Computed values

ScSb3STe5 (space group Pm)
functional: HISS
calculated band gap: 0.80 eV

InBPAs (space group Pmm2)
functional: HSE06
remark: doubtful
calculated band gap: 0.42 eV

Re2TeSeS2 (space group P-1)
functional: r2SCAN+rVV10
calculated band gap: 0.93 eV

AlO (aluminum monoxide) (space group Imm2)
functional: mBJ
calculated band gap: 3.61 eV

PdCuZnAl (space group P4mm), (110) facet, 6.4-Å-thick slab
functional: LDA
calculated band gap: 0.00 eV

CuGaTeS (space group Cc)
functional: HSE06
calculated band gap: 1.65 eV

Sc2Ga (space group I4/mmm)
functional: HSE06
calculated band gap: 0.00 eV

Y2InAl (space group Amm2), lattice parameters set to Y2InSn values
functional: LDA
calculated band gap: 0.00 eV

SrPdP6 (space group C2/m)
functional: AM05
remark: doubtful: the gap is so narrow that the bands may be crossed or inverted
calculated band gap: 0.09 eV

Na4BiNb3O12 (space group R-3)
functional: r²SCAN
calculated band gap: 2.79 eV

LaRh2GaGe (space group I4mm)
functional: HSE06
calculated band gap: 0.00 eV

CsAsF6 (cesium hexafluoroarsenate) (space group R-3)
functional: HSE06
calculated band gap: 8.36 eV

Y2Zn2Al, (100)-oriented slab, ~10 Å thick, indexed on the ordered crystal's axes, outermost Y replaced by Sc
functional: HSE12s
calculated band gap: 0.00 eV

MgGa2GeN4 (space group I-4)
functional: r²SCAN
calculated band gap: 2.46 eV

Cd4Te3Se (space group P-43m)
functional: GW (G0W0@r2SCAN)
calculated band gap: 1.62 eV

Hf3Pd4Si4 (space group Immm)
functional: HSE12
calculated band gap: 0.00 eV

Sc8NiGa2 (space group C2/m)
functional: r²SCAN
calculated band gap: 0.00 eV

Ca2InGaN2 (space group P4mm), at 9 GPa
functional: AM05
calculated band gap: 0.00 eV

In2AlN3 (space group Cmc2_1)
functional: HSE06
calculated band gap: 2.10 eV

KPdZrF7 (space group Pnna)
functional: r²SCAN
calculated band gap: 2.25 eV

Ca2Zn2SiGe (space group P-6m2), (11-20) facet, 4.2-Å-thick slab
functional: HSE06
calculated band gap: 0.41 eV

Ta2Mo (space group Cmcm)
functional: PBEsol+DMFT
calculated band gap: 0.00 eV

cubic zinc indium sulfide
functional: HSE06
calculated band gap: 2.44 eV
experimental value: band gap = 2.4 eV (spinel, 80 K, photoluminescence and resonant Raman)

Zr2VRh (space group P4/mmm)
functional: r²SCAN
calculated band gap: 0.00 eV